Calculated properties

Within HSE06 hybrid DFT, a Pb dopant on a Bi site (Pb_Bi) in Bi4V2O11 (P-1) (site 2i at 0.26 0.09 0.35) is found to have a transition level above valence band (+1/-1) of 1.14 eV and a transition level below conduction band (+1/-1) of 2.16 eV.